* La2Ir4InSb3 (space group P-4m2): r2SCAN La 5d orbital occupancy per atom 2.2, mean energy of the filled lanthanum 5d states measured from the Fermi level -2.73 eV, La 4f orbital occupancy per atom 0.2, mean energy of the filled lanthanum 4f states measured from the Fermi level -1.93 eV, Ir 5d orbital occupancy per atom 8.2, mean energy of the filled iridium 5d states measured from the Fermi level -2.92 eV